Simulation summary

BeCdSi$_2$As$_4$ (#82)
functional: DFT-r2SCAN
remark: without LO-TO splitting
top zone-centre optical mode: 472 cm⁻¹

FeNiSi (#189)
functional: DFT-r2SCAN
E$_f$: -0.35 eV/atom